First-principles data

Within r2SCAN with HSE06 band edges, interstitial Li in Li4WO5 in P-1 (remark: further charges may be stable) is found to have an unpaired-spin count for q = +1 of 0.00 and an unpaired-spin count for q = 0 of 1.

Within HSE06, PbSiO4 in P2221 is found to have a cell volume per atom of 18.5 A^3/atom.

Within r2SCAN, Rh2Pt8Zn in C2/m (remark: metallic, and in good metals electrons carry most of the heat) is found to have a bulk-to-shear modulus ratio of 2.94, a longitudinal elastic wave velocity (vl) of 4.41 km/s, a transverse elastic wave velocity vt of 2.14 km/s, a Debye sound velocity vD of 2.40 km/s, a T_Debye of 291 K and an amorphous limit of the lattice thermal conductivity of 0.80 W/(m K).

Within r2SCAN+U+rVV10, 2H-AuAlO₂ is found to have a total magnetic moment per atom of 0.00 μB per atom.

Ba₃Ag₂Bi₄ in C2/m, #12 was studied in r2SCAN+rVV10, where its solar absorptance of an opaque sample equals 53 %, its daylight transmission at 10 nm thickness equals 29 %, its spectral width of the hyperbolic regime equals 0.00 eV and its mean imaginary dielectric constant ε₂ due to interband transitions at wavelengths of 800 to 2500 nm equals 23.

Within r2SCAN, ZrSn₂O₆ in P3̄1m, #162 is found to have a minimum tin–oxygen bond distance d_min of 2.07 Å and a minimum zirconium–oxygen bond distance d_min of 2.13 Å.

Within r2SCAN, PbAlPuO₆ in P3̄1c, #163 is found to have an absolute local spin moment on Pu including SOC of 1.08 μB.

AlSiS in R3̄m, #166 was studied in r2SCAN+rVV10, where its bulk-to-shear modulus ratio equals 1.63, its longitudinal elastic wave velocity (vl) equals 5.92 km/s, its transverse elastic wave velocity vt equals 3.44 km/s, its Debye sound velocity vD equals 3.82 km/s, its T_Debye equals 409 K and its amorphous limit of the lattice thermal conductivity equals 0.92 W/(m K).

Within r2SCAN, Sr₂Pd₃ZnAs₄ in P4̄m2, #115 is found to have a cell volume per atom of 20.1 A^3/atom.

Y₅Ni₂Bi in I4/mcm, #140 was studied in r2SCAN, where its cell volume per atom equals 25.0 A^3/atom.

RbBeF₃ (001) in P2₁2₁2₁, #19 (film 18.8 angstroms in thickness) was studied in HSE06, where its surface energy equals 0.14 J m⁻².

Within PBEsol, Al₅PAs₂Sb₂ in R3m, #160 (remark: doubtful) is found to have a conduction-band effective mass of 0.14 m_0.